First-principles data

Compound, Symmetry, Theory, Plasma frequency ω_p [eV], RMS Fermi velocity [×10⁵ m/s], ρ_0λ product [×10⁻¹⁶ Ω m²], Plasma frequency along the direction where it is lowest [eV], Largest principal value of ω_p [eV], ρ × λ (best axis) [×10⁻¹⁶ Ω m²]
SrPd6Ge4, "P-6m2, no. 187", r2SCAN, 3.64, 4.94, 20.0, 3.33, 4.19, 15.5
SrAgGa, "P-6m2, no. 187", r2SCAN, 5.47, 7.26, 12.6, 5.25, 5.58, 12.6
Pd2AgAu9, "P4/mmm, no. 123", r2SCAN, 7.03, 9.90, 10.5, 6.92, 7.26, 9.86
CuAu5Al4, Immm, r2SCAN, 6.57, 11.1, 13.0, 5.67, 7.74, 9.62